Simulation summary

With rigid-ion Morse (force field), we obtain for thortveitite (Sc2Si2O7) a unit cell volume (Z = 2) of 256.5 Å³.
Calculations on MgAl2 (Cmcm) with EAM (force field) yield a cell volume V (12 atoms) of 222.3 Å³ and a volume per atom of 18.52 Å³.
Calculations on TiCu2 intermetallic (Cmcm, no. 63) with r²SCAN yield a volume of the conventional unit cell (Z = 4) of 156.7 Å³ and a volume per atom of 13.06 Å³.
Calculations on Be (P63/mmc, no. 194) with GGA-PBE yield a unit cell volume of 15.83 Å³, a number of atoms in the cell of 2 and a volume per atom of 7.916 Å³.
With GGA-PBEsol, we obtain for magnesium zinc oxide (MgZn5O6) (P3m1, no. 156) a unit cell volume (12 atoms) of 141.6 Å³.
Calculations on YScAsTe (R3m, no. 160) with r2SCAN+rVV10 yield a unit cell volume (hexagonal axes) of 296.2 Å³ and a number of formula units Z of 3.
With GGA-PBEsol, we obtain for palladium antimonide (PdSb3) (Im-3, no. 204) a cell volume V of 837.2 Å³, a number of formula units Z of 8 and a volume per atom of 26.16 Å³.
Calculations on S4N4 (I-4m2) with r2SCAN+D4 yield a unit cell volume of 316.8 Å³ and a number of atoms in the cell of 16.
With SevenNet-l3i5 (machine-learned potential), we obtain for lithium aluminum gallium sulfide (Li3AlGa2S6) (Cm, no. 8) a cell volume of 435.2 Å³ and a number of atoms in the cell of 24.
With r²SCAN, we obtain for layered hexagonal MgMoN2 a unit cell volume of 80.00 Å³ and a number of atoms in the cell of 8.
With GGA-PBEsol, we obtain for tetragonal Zr2Fe a unit cell volume of 215.4 Å³ and a number of formula units Z of 4.
With HSEsol, we obtain for B33 NiTi (Cmcm) a volume of the unit cell of 104.5 Å³ and a number of formula units Z of 4.
With r²SCAN, we obtain for niobium tantalum carbide (Nb2TaC2) (C2/c, no. 15) a unit cell volume of 261.0 Å³, a number of formula units Z of 4 and a volume per atom of 13.05 Å³.
Calculations on CaMn2O8 (P-3m1) with rVV10 yield a cell volume V of 159.1 Å³ and a number of atoms in the cell of 11.
With GGA-PBEsol, we obtain for CoPt6Fe5 intermetallic (Cmmm, no. 65) a volume of the conventional unit cell of 320.4 Å³, a number of atoms in the cell of 24 and a volume per atom of 13.35 Å³.
With r²SCAN, we obtain for chromium iron silicide (Cr3Fe2Si2) (R3m, no. 160) a unit cell volume (hexagonal axes) of 235.4 Å³ and a number of atoms in the cell of 21.
With r²SCAN, we obtain for Hf2N2Se (P-3m1) a cell volume V (Z = 1) of 74.90 Å³.
With AM05, we obtain for NbN (I41md) a cell volume V of 85.47 Å³, a number of atoms in the cell of 8 and a volume per atom of 10.68 Å³.
With r2SCAN+rVV10, we obtain for Rb2Hg2PdBr4Cl4 (C2/m, no. 12) a unit cell volume (26 atoms) of 746.7 Å³.
With r²SCAN, we obtain for Nb2CS MAX phase a unit cell volume (8 atoms) of 110.3 Å³.
Calculations on TaCoRhGa (F-43m) with r²SCAN yield a cell volume (Z = 4) of 225.8 Å³.
With r²SCAN, we obtain for ScHf4MoTc2O (P4/mmm, no. 123) a unit-cell volume of 151.9 Å³ and a number of atoms in the cell of 9.
Calculations on rubidium nickel telluride (Rb2Ni3Te4) (Fmmm, no. 69) with r²SCAN yield a volume of the conventional unit cell of 1071 Å³ and a number of formula units Z of 4.
Calculations on Cd2MgZnS2Se2 (Pm, no. 6) with r²SCAN yield a unit cell volume of 198.7 Å³ and a number of formula units Z of 1.
With Stillinger-Weber (force field), we obtain for Cd3Hg3SeTe5 (Cm) a cell volume V (24 atoms) of 788.8 Å³.
With SevenNet-l3i5 (machine-learned potential), we obtain for lead vanadium oxide (Pb2V3O8) (C2/m, no. 12) a volume of the unit cell of 365.3 Å³ and a number of atoms in the cell of 26.
With r2SCAN+rVV10, we obtain for CH4CsN3 (Pnma, no. 62) a volume of the unit cell of 391.3 Å³, a number of formula units Z of 4 and a volume per atom of 10.87 Å³.
Calculations on LiBr (P63/mmc) with PET-OMAD-S (machine-learned potential) yield a cell volume V (4 atoms) of 78.94 Å³ and a volume per atom of 19.73 Å³.
Calculations on HfIr2In intermetallic (Fm-3m, no. 225) with TM yield a cell volume V (Z = 4) of 268.5 Å³.
With r²SCAN, we obtain for strontium rhodium silver carbide (Sr2RhAgC) (P4/mmm, no. 123) a unit cell volume of 117.0 Å³ and a number of formula units Z of 1.
With r²SCAN, we obtain for Ca3HfAs2F4 (P-3m1) a volume of the unit cell of 172.3 Å³, a number of formula units Z of 1 and a volume per atom of 17.23 Å³.
With MACE-MPA-0 (machine-learned potential), we obtain for Li2TlPBr6 (R-3) a volume of the conventional unit cell (hexagonal axes) of 944.6 Å³ and a number of formula units Z of 3.